{"formula": "LaNi9Ge4", "sg": "I4/mcm", "xc": "r2SCAN", "unscreened intraband plasma energy [eV]": 2.83, "smallest principal value of unscreened ħω_p [eV]": 2.57, "energy of the lowest plasmon mode [eV]": 15.95, "plasmonic FOM (−Re ε/Im ε) at 633 nm": 0.16, "solar-weighted absorptance of an optically thick sample [%]": 40, "daylight transmittance of a 10 nm film [%]": 31}
{"formula": "AuGaCl5", "sg": "C2/c, monoclinic", "xc": "r2SCAN+rVV10", "unscreened intraband plasma energy [eV]": 2.05, "smallest principal value of unscreened ħω_p [eV]": 0.04, "energy of the lowest plasmon mode [eV]": 2.09, "above-plasmon transparency window width [eV]": 1.19, "solar-weighted absorptance of an optically thick sample [%]": 75, "daylight transmittance of a 10 nm film [%]": 94}
{"formula": "Sr2SnSi2", "sg": "Cmmm, orthorhombic", "xc": "r2SCAN", "unscreened intraband plasma energy [eV]": 4.00, "smallest principal value of unscreened ħω_p [eV]": 3.42, "energy of the lowest plasmon mode [eV]": 12.56, "plasmonic FOM (−Re ε/Im ε) at 633 nm": 0.07, "solar-weighted absorptance of an optically thick sample [%]": 50, "daylight transmittance of a 10 nm film [%]": 36}
{"formula": "Zr4RhCu", "sg": "I422, tetragonal", "xc": "r2SCAN", "unscreened intraband plasma energy [eV]": 2.77, "smallest principal value of unscreened ħω_p [eV]": 2.70, "energy of the lowest plasmon mode [eV]": 15.70, "plasmonic FOM (−Re ε/Im ε) at 633 nm": 0.29, "solar-weighted absorptance of an optically thick sample [%]": 35, "daylight transmittance of a 10 nm film [%]": 22}
{"formula": "TiSnS2", "sg": "P3m1, trigonal", "xc": "r2SCAN+rVV10", "unscreened intraband plasma energy [eV]": 5.07, "smallest principal value of unscreened ħω_p [eV]": 3.22, "energy of the lowest plasmon mode [eV]": 7.83, "plasmonic FOM (−Re ε/Im ε) at 633 nm": 0.25, "solar-weighted absorptance of an optically thick sample [%]": 46}
{"formula": "CaCuIn5", "sg": "P4/mmm, tetragonal", "xc": "r2SCAN", "unscreened intraband plasma energy [eV]": 6.62, "smallest principal value of unscreened ħω_p [eV]": 6.05, "energy of the lowest plasmon mode [eV]": 11.56, "plasmonic FOM (−Re ε/Im ε) at 633 nm": 1.1, "solar-weighted absorptance of an optically thick sample [%]": 23, "daylight transmittance of a 10 nm film [%]": 19}
{"formula": "LaRh2AsP", "sg": "P4/nmm, tetragonal", "xc": "r2SCAN", "unscreened intraband plasma energy [eV]": 3.50, "smallest principal value of unscreened ħω_p [eV]": 2.32, "energy of the lowest plasmon mode [eV]": 16.71, "solar-weighted absorptance of an optically thick sample [%]": 47, "daylight transmittance of a 10 nm film [%]": 33, "energy width ΔE of the hyperbolic window [eV]": 0.00}
{"formula": "BaLaAl4", "sg": "F-43m, cubic", "xc": "r2SCAN", "unscreened intraband plasma energy [eV]": 4.26, "energy of the lowest plasmon mode [eV]": 11.95, "plasmonic FOM (−Re ε/Im ε) at 633 nm": 0.26, "solar-weighted absorptance of an optically thick sample [%]": 36, "daylight transmittance of a 10 nm film [%]": 21, "interband ε2 averaged over 800–2500 nm": 51}
{"formula": "TiGa2Al", "sg": "I4/mmm", "xc": "r2SCAN", "unscreened intraband plasma energy [eV]": 4.58, "smallest principal value of unscreened ħω_p [eV]": 4.43, "energy of the lowest plasmon mode [eV]": 15.98, "solar-weighted absorptance of an optically thick sample [%]": 48, "daylight transmittance of a 10 nm film [%]": 18, "energy width ΔE of the hyperbolic window [eV]": 0.00}
{"formula": "Pd5AgGe", "sg": "P4/mmm, tetragonal", "xc": "r2SCAN", "unscreened intraband plasma energy [eV]": 5.26, "smallest principal value of unscreened ħω_p [eV]": 4.74, "plasmonic FOM (−Re ε/Im ε) at 633 nm": 0.33, "solar-weighted absorptance of an optically thick sample [%]": 37, "daylight transmittance of a 10 nm film [%]": 27, "energy width ΔE of the hyperbolic window [eV]": 0.00}
{"formula": "SrLa4Pd4", "sg": "I4/m, tetragonal", "xc": "r2SCAN", "unscreened intraband plasma energy [eV]": 2.93, "smallest principal value of unscreened ħω_p [eV]": 2.50, "energy of the lowest plasmon mode [eV]": 10.55, "plasmonic FOM (−Re ε/Im ε) at 633 nm": 0.45, "solar-weighted absorptance of an optically thick sample [%]": 44, "daylight transmittance of a 10 nm film [%]": 41}
{"formula": "Ta4Ir5Ga", "sg": "Pmmm", "xc": "r2SCAN", "unscreened intraband plasma energy [eV]": 5.90, "smallest principal value of unscreened ħω_p [eV]": 3.43, "energy of the lowest plasmon mode [eV]": 14.88, "solar-weighted absorptance of an optically thick sample [%]": 40, "daylight transmittance of a 10 nm film [%]": 19, "energy width ΔE of the hyperbolic window [eV]": 0.00}